| crystal | symmetry | theory | result |
|---|---|---|---|
| AlNi4Hf2Mg | P-3m1, trigonal | SevenNet-l3i5 (machine-learned potential) | unit-cell volume 120.4 Å³; number of atoms in the cell 8; volume per atom 15.05 Å³ |
| Co2Hf3Si4 | C2/m | r2SCAN | unit-cell volume (18 atoms) 266.6 Å³ |
| Sr3N2H4 | R-3m, rhombohedral | r²SCAN+rVV10 | cell volume (hexagonal axes, 27 atoms) 392.0 Å³ |
| La3Si2 | P4/mbm, tetragonal | PBE | volume of the conventional unit cell 282.4 Å³; number of formula units Z 2 |
| PtCuGaAl | F-43m | HSEsol+SOC | unit cell volume 217.6 Å³; number of formula units Z 4 |
| HfAlN | Pmn21 | PBEsol | cell volume (Z = 2) 77.83 Å³ |
| TiNa2N2 | Ibam, orthorhombic | HSEsol | unit cell volume (Z = 4) 286.6 Å³ |
| Sr5TaSbN4 | P4/nmm | r²SCAN+rVV10 | unit-cell volume 507.8 Å³; number of formula units Z 2; volume per atom 23.08 Å³ |
| C8H16N2S4 | P21/c | r²SCAN+rVV10 | cell volume V 594.0 Å³; number of formula units Z 2 |
| (CO2)3(BCl3) | R3 | r²SCAN+rVV10 | conventional cell volume (hexagonal axes) 727.3 Å³; number of formula units Z 3; volume per atom 18.65 Å³ |
| MoTi3C4 | R-3m, rhombohedral | r2SCAN | unit cell volume (hexagonal axes, Z = 3) 243.7 Å³ |
| AuAgHf | P4/mmm, tetragonal | r2SCAN | cell volume V 110.1 Å³; number of atoms in the cell 6 |